Calculated properties

crystal, space group, method, result
Lu6SbTe5, P-3m1, r2SCAN+rVV10, volume of the conventional unit cell (Z = 1) 324.4 Å³
Ca2BN, C2/m, r2SCAN meta-GGA, volume of the conventional unit cell 317.4 Å³; number of formula units Z 4; volume per atom 19.84 Å³
Ga3ZnZr2, R-3m, r2SCAN meta-GGA, "volume of the conventional unit cell (hexagonal axes, 18 atoms) 302.8 Å³; volume per atom 16.82 Å³"
NbSbSe4, P3, r2SCAN+rVV10, volume of the conventional unit cell (72 atoms) 1856 Å³; volume per atom 25.78 Å³
PtIrNiMn, Pmmm, r2SCAN+rVV10, volume of the conventional unit cell (4 atoms) 52.84 Å³
Mo2Re2S5Te2Se, Pm, r2SCAN+D3(BJ), volume of the conventional unit cell 237.7 Å³; number of formula units Z 1
W2Nb2VTaC6, Amm2, DFT (PBEsol), volume of the conventional unit cell 249.6 Å³; number of formula units Z 2
In4As3Sb, Amm2, PET-MAD-S 1.6 (machine-learned potential), volume of the conventional unit cell 479.7 Å³; number of formula units Z 2
Ge3Si, P3m1, DFT (PBE), volume of the conventional unit cell 91.94 Å³; number of atoms in the cell 4
VTi, Imma, SOGGA, volume of the conventional unit cell 117.5 Å³; number of atoms in the cell 8
Ti3N2O, C2/m, r2SCAN+D3(BJ)-ATM, volume of the conventional unit cell 229.0 Å³; number of formula units Z 4
ZnCuYCa, F-43m, r2SCAN meta-GGA, volume of the conventional unit cell 353.4 Å³; number of formula units Z 4